Q: What does PBEsol+DMFT give for Nb₂InO₆ (No. 12) (P = 16 GPa)?
A: The Sommerfeld constant is 20.646 mJ/(mol K²).

Task: estimate the PBEsol+DMFT result for PtNi₇ (No. 65) (ε_biax = +2.4% in the (001) plane).
Answer: Sommerfeld constant 131.28 mJ/(mol K²)

Task: estimate the PBEsol+DMFT result for cobalt(II) selenide (CoSe) (No. 131).
Answer: Sommerfeld constant 16.970 mJ/(mol K²)

Task: estimate the PBEsol+DMFT result for In₂CuGeO₅ (No. 156).
Answer: Sommerfeld constant 5.670 mJ/(mol K²)

Q: What does PBEsol+DMFT give for ScTaNb (No. 156)?
A: The Sommerfeld constant is 9.939 mJ/(mol K²).

Q: What does PBEsol+DMFT give for TiHfTaGe6 (P2) (at 4.5 GPa)?
A: The Sommerfeld constant is 6.300 mJ/(mol K²).

Task: estimate the PBEsol+DMFT result for Co₂Ni₃Pd₃ (No. 10) (uniaxial strain ∥ [010]: -2%).
Answer: Sommerfeld constant 177.60 mJ/(mol K²)

Task: estimate the PBEsol+DMFT result for NbW2CN2 (Cm).
Answer: Sommerfeld constant 5.172 mJ/(mol K²)

Task: estimate the PBEsol+DMFT result for cobalt monosilicide (CoSi) (No. 62).
Answer: Sommerfeld constant 4.628 mJ/(mol K²)
As measured, CoSi (P213) has a Sommerfeld coefficient of 1.3 mJ/(mol K²).

Task: estimate the PBEsol+DMFT result for Ti₃O (No. 155).
Answer: Sommerfeld constant 5.804 mJ/(mol K²)

Q: What does PBEsol+DMFT give for Au₄Ni (No. 139)?
A: The Sommerfeld constant is 8.465 mJ/(mol K²).

Q: What does PBEsol+DMFT give for LuCuO3 (R-3c) (on the lattice of LaCuO3)?
A: The Sommerfeld constant is 4.925 mJ/(mol K²).